Simulation summary

Mg1 Se6 Sn2 Zn3 in P31m
functional: PET-OMat-S+D3(BJ) (machine-learned potential)
conventional cell volume: 330.2 Å³
number of formula units Z: 1

Al3 Sn3 Yb2 in Immm
functional: r²SCAN
conventional cell volume (16 atoms): 350.4 Å³

FeAsO4 in Pmn21
functional: r²SCAN+U
unit cell volume: 133.3 Å³
number of formula units Z: 2

germanium dioxide (GeO2) in C222_1
functional: revPBE
unit cell volume (Z = 8): 409.2 Å³